DFT-HSE06 gives N on O's site next to interstitial Li in wurtzite ZnO (P63mc) a transition level above valence band (+1/0) of 0.80 eV and a transition level below conduction band (+1/0) of 1.73 eV.
r2SCAN with HSE06 band edges gives zinc on the calcium site in scheelite-type ZnCaF$_4$ (remark: further charges may be stable) a transition level above valence band (+1/0) of 1.89 eV and a transition level below conduction band (+1/0) of 5.86 eV.
r2SCAN with HSE06 band edges gives sulfur incorporated on the phosphorus sublattice in monoclinic Ca$_3$Si$_8$P$_{14}$ (P2$_1$/c) (Wyck. 4e, frac. coords [0.41, 0.1, 0.29]) (remark: further charges may be stable) a transition level above valence band (+1/-1) of 1.00 eV and a transition level below conduction band (+1/-1) of 0.53 eV.
DFT-HSE06 gives a missing silicon atom in orthorhombic SmCsSiS$_4$ (P2$_1$2$_1$2$_1$) (remark: 4f levels left out) a transition level above valence band (+2/0) of 1.24 eV, a transition level below conduction band (+2/0) of 2.58 eV, a transition level above valence band (0/-2) of 2.33 eV, a transition level below conduction band (0/-2) of 1.49 eV, a transition level above valence band (-2/-4) of 3.38 eV and a transition level below conduction band (-2/-4) of 0.44 eV.